Simulation summary

Pt5Ni4Au [#123] / PBEsol / unit cell volume (Z = 1) 134.5 Å³ / volume per atom 13.45 Å³
CsKI2 [#227] / r2SCAN+rVV10 / unit cell volume 3159 Å³ / number of formula units Z 16 / volume per atom 49.36 Å³